Calculated properties

According to r2SCAN meta-GGA, GaInSc₄N₂ [P6̄m2] has an elastic stiffness constant C11 of 224 GPa, an elastic stiffness constant C12 of 62.5 GPa, an elastic stiffness constant C13 of 56.1 GPa, an elastic stiffness constant C33 of 222 GPa and an elastic stiffness constant C44 of 73.9 GPa.
According to r2SCAN meta-GGA, Zn₁₁PtSc [C2/m] has an elastic stiffness constant C44 of 70.9 GPa, an elastic stiffness constant C55 of 51.2 GPa, an elastic stiffness constant C66 of 41.4 GPa, an elastic stiffness constant C15 of -2.7 GPa, an elastic stiffness constant C25 of 0.1 GPa and an elastic stiffness constant C35 of 8.7 GPa.
According to r2SCAN meta-GGA, Ag5Sb [P-62m] has an elastic stiffness constant C11 of 109 GPa, an elastic stiffness constant C12 of 83.5 GPa, an elastic stiffness constant C13 of 71.4 GPa, an elastic stiffness constant C33 of 146 GPa and an elastic stiffness constant C44 of 28.6 GPa.
At the r2SCAN meta-GGA level, Ga₃La₃Ge [Imm2] shows an elastic stiffness constant C44 of 36.7 GPa, an elastic stiffness constant C55 of 37.4 GPa and an elastic stiffness constant C66 of 50.7 GPa.
According to r2SCAN+rVV10, C11H14ClNO2 [P21] has an elastic stiffness constant C46 of 0.3 GPa.
At the r2SCAN+rVV10 level, ZnHPO₄·H₂O [P1̄] shows an elastic stiffness constant C11 of 107 GPa, an elastic stiffness constant C12 of 36.4 GPa, an elastic stiffness constant C13 of 45.0 GPa, an elastic stiffness constant C22 of 100 GPa, an elastic stiffness constant C23 of 34.0 GPa and an elastic stiffness constant C33 of 84.7 GPa.
At the r2SCAN+U level, GaNiAg₂F₇ weberite shows an elastic stiffness constant C11 of 142 GPa, an elastic stiffness constant C12 of 72.4 GPa, an elastic stiffness constant C13 of 58.4 GPa, an elastic stiffness constant C22 of 126 GPa, an elastic stiffness constant C23 of 67.8 GPa and an elastic stiffness constant C33 of 106 GPa.
According to r2SCAN meta-GGA, AuRhFe₄ [F4̄3m] has an elastic stiffness constant C11 of 257 GPa, an elastic stiffness constant C12 of 143 GPa and an elastic stiffness constant C44 of 109 GPa.
At the r2SCAN+rVV10 level, PtI3 [C2/c] shows an elastic stiffness constant C46 of -2.6 GPa.
At the r2SCAN meta-GGA level, MgTiFe4 [F-43m] shows an elastic stiffness constant C11 of 158 GPa, an elastic stiffness constant C12 of 80.9 GPa and an elastic stiffness constant C44 of 77.5 GPa.
According to r2SCAN+U, V₈BaO₁₆ [P1̄] has an elastic stiffness constant C24 of -14.7 GPa, an elastic stiffness constant C25 of 9.3 GPa, an elastic stiffness constant C26 of 1.6 GPa, an elastic stiffness constant C34 of 9.0 GPa, an elastic stiffness constant C35 of 15.5 GPa and an elastic stiffness constant C36 of -7.4 GPa.
According to r2SCAN+rVV10, Bi₂Se₂S [R3̄m] has an elastic stiffness constant C11 of 90.4 GPa, an elastic stiffness constant C12 of 24.8 GPa, an elastic stiffness constant C13 of 18.9 GPa, an elastic stiffness constant C33 of 35.6 GPa, an elastic stiffness constant C44 of 17.0 GPa and an elastic stiffness constant C14 of -8.8 GPa.